DFT results

Formula; Space group; Theory; Remark; Result
SrBiFe2O6; R-3; r²SCAN; -; volume of the unit cell (hexagonal axes, 60 atoms) 697.8 Å³
BaCu2As2; I4/mmm; GGA-PBEsol; -; "volume of the unit cell 197.5 Å³; number of atoms in the cell 10; volume per atom 19.75 Å³"
MgY5Mn3Ni3; Imm2; MACE-MPA-0 (machine-learned potential); -; volume of the unit cell (Z = 2) 488.0 Å³
LuF3 (lutetium(III) fluoride); P63/m; r²SCAN; -; "volume of the unit cell 100.8 Å³; number of atoms in the cell 8"
LaFe2Si2; I4/mmm; SevenNet-l3i5 (machine-learned potential); -; "volume of the unit cell 162.9 Å³; number of atoms in the cell 10"
Ti2ZrNi4Sb4; I-42m; PET-OMat-S (machine-learned potential); -; "volume of the unit cell 422.9 Å³; number of formula units Z 2"
CsLa3SnTe3; Pmmn; r2SCAN+rVV10; -; "volume of the unit cell 1243 Å³; number of formula units Z 4"
MoReS2Te2; Cm; PBE+D3(BJ); -; volume of the unit cell (12 atoms) 241.5 Å³
BaNi2TiO6; P1; r2SCAN+U; -; volume of the unit cell (Z = 8) 928.0 Å³
ordered Mg0.2Cd0.4Zn0.4S; Imm2; GGA-PBEsol; -; volume of the unit cell (20 atoms) 439.2 Å³
ZrSiSe (zirconium silicon selenide); P4/nmm; LDA; -; "volume of the unit cell 105.4 Å³; number of formula units Z 2"
Tl2La2Ti3O10; C2/m; r²SCAN; -; volume of the unit cell (34 atoms) 472.6 Å³
Cu3Ge (tricopper germanide); P63/mmc; r²SCAN; doubtful; "volume of the unit cell (Z = 2) 99.08 Å³; volume per atom 12.38 Å³"
ScHf4N5; I4/m; MACE-MPA-0 (machine-learned potential); -; volume of the unit cell (Z = 2) 231.4 Å³
Y8Ga15Sb; P3m1; r²SCAN; -; volume of the unit cell (24 atoms) 508.3 Å³
KLiBeF4; P3; r²SCAN; -; "volume of the unit cell 164.4 Å³; number of atoms in the cell 14"
α-stannous sulfide; -; GGA-PBE; -; "volume of the unit cell 205.2 Å³; number of formula units Z 4"
SbO2 (antimony dioxide); Pna21; SCAN; -; "volume of the unit cell 312.2 Å³; number of atoms in the cell 24; volume per atom 13.01 Å³"
Sc5Ir; C2/m; r²SCAN; -; "volume of the unit cell (Z = 2) 266.4 Å³; volume per atom 22.20 Å³"
L12 VNi3; -; SevenNet-l3i5 (machine-learned potential); -; volume of the unit cell (4 atoms) 44.78 Å³
YZr2Zn; P4mm; r²SCAN; -; "volume of the unit cell 92.37 Å³; number of formula units Z 1"
Pb5Si3; Amm2; r²SCAN; -; "volume of the unit cell (16 atoms) 517.6 Å³; volume per atom 32.35 Å³"
HfZrN2O; I4mm; GGA-PBEsol; -; volume of the unit cell (10 atoms) 173.2 Å³
Mg2NF; Pmma; r²SCAN; -; "volume of the unit cell 98.00 Å³; number of atoms in the cell 8; volume per atom 12.25 Å³"